Computed values

Calculations on WMoMg$_2$Se$_8$ (space group P2) with TM (remark: doubtful: it includes the strain energy of another functional's geometry) yield an energy of mixing from MgMoSe4 and MgWSe4 in the P2/c structure of -0.294 meV/atom. Calculations on MgHf2Co3 (space group P4/mmm) with DFT-r2SCAN yield a net magnetic moment of 0.0 μB per atom. Calculations on Cu$_3$CaP$_2$ (space group C2/m) with DFT-r2SCAN yield a shear modulus of 52.5 GPa, a Young's modulus of 134 GPa, a Poisson ratio of 0.28, a density of 5.40 g/cm³, a hydrostatic bulk modulus of 100 GPa and a universal anisotropy index of 0.20. Calculations on Gd5Y11O24 (space group P1) with DFT-HSE06 yield a theoretical band gap of 5.4 eV. Calculations on MoCoKS$_3$ (space group P2$_1$/m) with DFT-HSE06 yield a theoretical least direct gap of 1.64 eV. Calculations on Zr5B3 (space group Cmcm) with DFT-r2SCAN (remark: the magnetic order is undecided) yield a net magnetic moment of 0.1 μB per atom. With DFT-r2SCAN, we obtain for Ga$_2$In$_7$Sr$_3$ (space group Cmmm) a wavelength (dip in reflectance) of 390 nm and a reflectance (dip in reflectance) of 59 %. With r2SCAN+rVV10, we obtain for B1 strontium telluride a distance to the next valence band of 0.00 eV.